Simulation summary

formula, symmetry, system, functional, remark, result
CaNb2O6, Pbcn, "temperature: 300, mass of: Nb, mass: 180.9", "Boltzmann equation in the hybrid HSE06, with Nb's mass set to 180.9", -, "wave-like tunneling fraction of κL at 300 K from the HSE06 Boltzmann transport equation with one element's atomic mass altered 13.86 %; four-phonon scattering fraction for heat-carrying phonons at 300 K (BTE, HSE06, one element's mass changed) 6.7 %; phonon mean free path at 50% cumulative lattice thermal conductivity at 300 K (BTE, HSE06, one element's mass changed) 21.9 nm; HSE06 phonon BTE thermal conductivity in the a direction at 300 K with a modified mass for one atomic species 2.63 W/mK; κph,b (300 K, HSE06 BTE, modified mass for one atomic species) 2.62 W/mK; lattice thermal conductivity along the c axis at 300 K (BTE, HSE06) with the atomic mass of one element altered 5.13 W/mK"
C4H7I2NS2, Cc, -, r²SCAN+D3(BJ), without LO-TO splitting, ω_max(Γ) 3166 cm^-1
PtN2, Pa-3, point defect O(N), r²SCAN with HSE06 band edges, -, N_unpaired (q = +1) 0.00; N_unpaired (q = 0) 1; N_unpaired (q = -1) 0.00
BSF, P21/m, -, r²SCAN+rVV10, -, average Bader volume of B 2.9 Å^3; average Bader volume of S 25.1 Å^3; average Bader volume of F 15.9 Å^3
La2Fe12P7, Pm, -, r2SCAN meta-GGA, -, resistivity–mean free path product along the worst axis 71.3 ×10⁻¹⁶ Ω m²; degree of spin polarization of the current 25 %
LiBiTe2, Fdd2, -, r²SCAN+rVV10, without LO-TO splitting, ω_max(Γ) 176 cm^-1
Pt13As2S24, C2/m, -, HSE06 hybrid DFT, -, calculated smallest direct gap 1.52 eV
CrZrTaO6, P42nm, -, r²SCAN+U shifted to the HSE06 gap, -, index of refraction at 589 nm for light polarized perpendicular to the c-axis 2.16; refractive index nc at 589 nm 2.28